With r²SCAN+rVV10, we obtain for the (01-1) surface of H5As3O10 [P-1] (ending in half a plane of H over H and O) an outward relaxation of surface H atoms relative to the slab center of -1.04 Å.